Calculated properties

## Zn2CdMg2Te5 (space group R3m)
PBEsol results
remark: doubtful
one-third of the trace of the high-frequency dielectric tensor: 7.534
lattice thermal conductivity (κxx + κyy + κzz)/3 at 300 K: 3.972 W m-1 K-1
phonon thermal conductivity perpendicular to the c-axis at 300 K: 4.554 W m-1 K-1
lattice thermal conductivity κL along c at 300 K: 2.808 W m-1 K-1
κl,avg (300 K, no isotope scattering): 4.059 W m-1 K-1
isotropically averaged refractive index n(λ → ∞): 2.745

## LaKGe2O6 (space group Imm2)
PBEsol results
remark: doubtful
one-third of the trace of the high-frequency dielectric tensor: 5.405
isotropically averaged refractive index n(λ → ∞): 2.325

## CaWO4 (space group I41/a), +1% uniaxial strain along [001]
r2SCAN+D3(BJ) results
one-third of the trace of the high-frequency dielectric tensor: 3.587
isotropically averaged refractive index n(λ → ∞): 1.894
extraordinary minus ordinary refractive index: 0.013
experiment: unstrained CaWO4 (scheelite, I41/a): electronic permittivity 3.65 (in the basal plane), size of the birefringence 0.016 (single crystal, at 589 nm); unstrained CaWO4 (tetragonal, I41/a): refractive index 1.92 (anisotropic)

## AuLaSe2 (space group C2/m), (001)-plane biaxial strain: -2%
PBEsol results
remark: doubtful
one-third of the trace of the high-frequency dielectric tensor: 9.354
isotropically averaged refractive index n(λ → ∞): 3.058

## Ac2LaNa3Te6 (space group C2/m)
PBEsol results
one-third of the trace of the high-frequency dielectric tensor: 7.057
isotropically averaged refractive index n(λ → ∞): 2.657

## Mg4SrO5 (space group C2/m)
PBEsol results
one-third of the trace of the high-frequency dielectric tensor: 3.534
isotropically averaged refractive index n(λ → ∞): 1.880

## In2YCsBrCl5 (space group P1)
r2SCAN results
one-third of the trace of the high-frequency dielectric tensor: 3.147
isotropically averaged refractive index n(λ → ∞): 1.774

## Au2NaKSe2 (space group Amm2)
LDA results
one-third of the trace of the high-frequency dielectric tensor: 5.648
isotropically averaged refractive index n(λ → ∞): 2.377

## BeCdSe2 (space group Cm), at 1.5 GPa
r2SCAN+D3(BJ)-ATM results
one-third of the trace of the high-frequency dielectric tensor: 6.165
isotropically averaged refractive index n(λ → ∞): 2.483

## AlAgSeTe (space group Cc)
PBEsol results
remark: doubtful
one-third of the trace of the high-frequency dielectric tensor: 8.361
isotropically averaged refractive index n(λ → ∞): 2.892

## CsK3H4 (space group I4/mmm), at 4.5 GPa
r2SCAN+D3(BJ) results
one-third of the trace of the high-frequency dielectric tensor: 2.930
isotropically averaged refractive index n(λ → ∞): 1.712
extraordinary minus ordinary refractive index: -0.011

## BeNa2GeSb2 (space group P3m1)
AK13 results
one-third of the trace of the high-frequency dielectric tensor: 8.345
photon energy at which the absorption coefficient reaches 10 μm⁻¹: 2.192 eV
589 nm reflectivity: 33.19 %
index of refraction n for 589 nm light: 3.684
extinction coefficient at 589 nm: 0.343
index of refraction n for 193 nm light: 1.408

## CaTa2O6 (space group P4/mmm)
PBEsol results
one-third of the trace of the high-frequency dielectric tensor: 5.230
isotropically averaged refractive index n(λ → ∞): 2.287
extraordinary minus ordinary refractive index: -0.003

## Ag2SrSe2 (space group P-3m1)
r2SCAN+D4 results
remark: doubtful
one-third of the trace of the high-frequency dielectric tensor: 7.045
isotropically averaged refractive index n(λ → ∞): 2.654

## Be4Si3CN8 (space group C2)
AM05 results
one-third of the trace of the high-frequency dielectric tensor: 4.562
isotropically averaged refractive index n(λ → ∞): 2.136